DFT results

| Crystal | Symmetry | System | Theory | Remark | Result |
|---|---|---|---|---|---|
| CuNi2Sc3 | No. 123 | - | PBEsol | - | lowest optical phonon at the zone centre (negative if imaginary) 93.70 cm⁻¹; resistivity from phonons at 300 K (in the basal plane) 12.25 μΩ cm; resistivity from phonons at 300 K (along c) 17.55 μΩ cm; electron-phonon coupling constant λ 0.336; electrons' mean free path at 300 K 6.357 nm |
| SrAlLaIn | P4mm | - | HSE06 | - | lowest optical phonon at the zone centre (negative if imaginary) 81.85 cm⁻¹ |
| BaIn2TeSe3 | C2 | -3% biaxial strain in the (100) plane, other dimensions held | r²SCAN | - | lowest optical phonon at the zone centre (negative if imaginary) 30.86 cm⁻¹; mean electronic relative permittivity 6.457; long-wavelength refractive index (mean over directions) 2.541 |
| Ga5P3As2 | Imm2 | - | GFN1-xTB (tight binding) | - | lowest optical phonon at the zone centre (negative if imaginary) 59.49 cm⁻¹ |
| SeV | No. 194 | under uniaxial strain of +1% in the [0001] direction | PBEsol | not the ground state | lowest optical phonon at the zone centre (negative if imaginary) 144.4 cm⁻¹ |
| CaTe4Zn3 | No. 115 | - | PET-OMAD-S (machine-learned potential) | - | lowest optical phonon at the zone centre (negative if imaginary) 19.01 cm⁻¹ |
| SrYAgSe3 | Cmcm | - | r²SCAN | - | lowest optical phonon at the zone centre (negative if imaginary) 40.81 cm⁻¹ |
| SrCrF6 | P312 | - | PET-OMat-S (machine-learned potential) | - | lowest optical phonon at the zone centre (negative if imaginary) 50.26 cm⁻¹ |
| CuO2Tl | No. 166 | - | BEEF-vdW | - | lowest optical phonon at the zone centre (negative if imaginary) 99.74 cm⁻¹ |